DFT results

According to PBEsol, ZnGeN2 in P3m1 has a cell volume V of 46.09 Å³ and a number of atoms in the cell of 4. At the r2SCAN+rVV10 level, K₂ICl in R3̄m shows a unit cell volume (hexagonal axes) of 434.6 Å³, a number of formula units Z of 3 and a volume per atom of 36.22 Å³. At the PBEsol level, β-elemental tin in I4₁/amd shows a unit-cell volume (4 atoms) of 107.6 Å³ and a volume per atom of 26.91 Å³. At the HSE06 level, columbium in Fddd shows a unit-cell volume of 145.3 Å³, a number of atoms in the cell of 8 and a volume per atom of 18.17 Å³.